Task: estimate the PBEsol+DMFT result for Cr4Ru intermetallic (I4/m, No. 87).
Answer: electronic heat capacity coefficient γ 18.810 mJ/(mol K²)

Q: What does PBEsol+DMFT give for Sc5Co4Pb (P4/mmm)?
A: The electronic heat capacity coefficient γ is 19.55 mJ/(mol K²).

Task: estimate the PBEsol+DMFT result for NbHfS4 (P-6m2).
Answer: electronic heat capacity coefficient γ 9.132 mJ/(mol K²)

Q: What does PBEsol+DMFT give for Sc2TiIn intermetallic (P4/mmm, No. 123) (on the lattice of Sc2ZrIn)?
A: The electronic heat capacity coefficient γ is 14.232 mJ/(mol K²).

Q: What does PBEsol+DMFT give for platinum nickel silicide (PtNiSi4) (R-3m, No. 166)?
A: The electronic heat capacity coefficient γ is 4.470 mJ/(mol K²).

Task: estimate the PBEsol+DMFT result for Mn2FeCo intermetallic (I4/mmm, No. 139).
Answer: electronic heat capacity coefficient γ 28.504 mJ/(mol K²)

Q: What does PBEsol+DMFT give for Ti2CuAg3 intermetallic (P-6m2, No. 187) (+0.75% biaxial strain in the (11-20) plane)?
A: The electronic heat capacity coefficient γ is 14.304 mJ/(mol K²).

Q: What does PBEsol+DMFT give for NiRhAl4 intermetallic (P4/mmm, No. 123)?
A: The electronic heat capacity coefficient γ is 6.246 mJ/(mol K²).

Task: estimate the PBEsol+DMFT result for 1T-titanium diselenide (TiSe2) (-1.2% uniaxial strain along [1-100]).
Answer: electronic heat capacity coefficient γ 1.743 mJ/(mol K²)

Task: estimate the PBEsol+DMFT result for Ru2Co2NiRh intermetallic (Pmm2, No. 25).
Answer: electronic heat capacity coefficient γ 51.792 mJ/(mol K²)

Q: What does PBEsol+DMFT give for BaNi3Ag2 intermetallic (P6/mmm, No. 191)?
A: The electronic heat capacity coefficient γ is 27.276 mJ/(mol K²).

Task: estimate the PBEsol+DMFT result for V4SiSe8 (F-43m, No. 216).
Answer: electronic heat capacity coefficient γ 74.84 mJ/(mol K²)

Q: What does PBEsol+DMFT give for TaWTi3C5 (R3m)?
A: The electronic heat capacity coefficient γ is 7.88 mJ/(mol K²).

Task: estimate the PBEsol+DMFT result for IrPtNi3Al5 intermetallic (P4mm, No. 99).
Answer: electronic heat capacity coefficient γ 9.05 mJ/(mol K²)

Q: What does PBEsol+DMFT give for Ni2PdSn2 intermetallic (P3m1, No. 156) (+1.5% biaxial strain in the (0001) plane)?
A: The electronic heat capacity coefficient γ is 6.690 mJ/(mol K²).

Task: estimate the PBEsol+DMFT result for HfTi3Zr4O4 (P3m1).
Answer: electronic heat capacity coefficient γ 10.07 mJ/(mol K²)